Computed values

YSn4Te2 [P-3m1] by DFT-r2SCAN → unit cell volume 513.8 Å³, number of atoms in the cell 14, volume per atom 36.70 Å³